Simulation summary

formula	space group	theory	result
Hf8 N5	P-4m2	DFT-r2SCAN	cell volume (13 atoms) 185.2 Å³
α-AlH3	-	revPBE	cell volume (hexagonal axes, Z = 6) 210.5 Å³; volume per atom 8.770 Å³